Calculated properties

[DFT-LDA] I1 Li6 O5 P1 (F-43m), +3% biaxial strain in the (001) plane, other dimensions held: electron band mass = 0.52 m₀
[TM] Al2SiTe (I-42d) (remark: doubtful): electron band mass = 0.33 m₀
[r2SCAN+rVV10] GaPSe2S2 (P222): electron band mass = 1.50 m₀
[r2SCAN+rVV10] C17H10N2O4 (P-1): electron band mass = 15.00 m₀
[r2SCAN meta-GGA] As1 O4 Rh1 (I41md): electron band mass = 0.64 m₀
[r2SCAN+rVV10] C10H8N2O5 (Ima2): electron band mass = 3.60 m₀
[r2SCAN meta-GGA] La1 Np1 O6 Y1 (P-31c): electron band mass = 32.00 m₀
[HLE17] TePBr (P3m1): electron band mass = 0.30 m₀
[DFT (PBEsol)] γ-Ni2SiO4: electron band mass = 0.96 m₀
[r2SCAN+rVV10] Br8 Cs1 Pb2 Pu1 (P2/m): electron band mass = 11.00 m₀
[r2SCAN meta-GGA] O4 Sn1 Ti1 (Cm): electron band mass = 1.50 m₀
[r2SCAN+rVV10] Rb2AlBr5 (I4mm): electron band mass = 0.50 m₀
[optB86b-vdW] C2H3AuClN (P21/m), at 0.5 GPa (remark: doubtful): electron band mass = 1.06 m₀
[DFT-LDA] willemite-II Si3N4, +1.5% biaxial strain in the (001) plane: electron band mass = 0.57 m₀; vs experimental value: Si3N4 (amorphous): electron mass 0.5 m_e (film, approximate value)
[r2SCAN meta-GGA] Cu4 O9 P2 (P-1): electron band mass = 12.00 m₀
[r2SCAN meta-GGA] Dy3 Ga1 Ni1 S7 (P63): electron band mass = 5.70 m₀